According to MACE-MPA-0 (machine-learned potential), tetragonal Pb₂FeMoO₆ (I4/m, No. 87) has a conventional cell volume (Z = 2) of 263.2 Å³.

At the GGA-PBE level, cubic NbN (Fm3̄m, No. 225) shows a cell volume (8 atoms) of 86.50 Å³.

According to r2SCAN+rVV10, monoclinic LiTlZnCl₄ (P2₁/m, No. 11) has a unit cell volume of 338.5 Å³, a number of atoms in the cell of 14 and a volume per atom of 24.18 Å³.

At the SevenNet-l3i5 (machine-learned potential) level, orthorhombic SrFe₂O₄ (Imma, No. 74) shows a unit cell volume of 376.2 Å³, a number of atoms in the cell of 28 and a volume per atom of 13.44 Å³.

At the PET-MAD-S 1.6 (machine-learned potential) level, tetragonal W₃Si₄ (I4/mmm, No. 139) shows a cell volume V of 191.4 Å³ and a number of formula units Z of 2.

According to PET-MAD-S 1.6 (machine-learned potential), monoclinic Ta₂AsP (Cm, No. 8) has a unit cell volume (16 atoms) of 264.1 Å³ and a volume per atom of 16.51 Å³.

At the r2SCAN meta-GGA level, orthorhombic Ca₃LaMnBi₅ (Pmm2, No. 25) shows a cell volume of 2582 Å³ and a number of formula units Z of 8.

At the r2SCAN meta-GGA level, tetragonal EuCdZn₆Ni₈(CN)₃₂ (I4̄, No. 82) shows a cell volume V (160 atoms) of 2978 Å³.

At the r2SCAN meta-GGA level, cubic Cu₂₈SiO₄ (P4̄3m, No. 215) shows a unit-cell volume of 392.0 Å³ and a number of atoms in the cell of 33.

According to r2SCAN meta-GGA, tetragonal MnTiN (P4/nmm, No. 129) has a unit-cell volume of 134.9 Å³ and a number of formula units Z of 4.

At the GGA-PBE level, cubic Ba₂LuTaO₆ (Fm3̄m, No. 225) shows a cell volume (Z = 4) of 602.4 Å³.

At the PET-OMat-S (machine-learned potential) level, rhombohedral Ta₆Al₇ (R3̄m, No. 166) shows a cell volume V (hexagonal axes, Z = 3) of 636.3 Å³.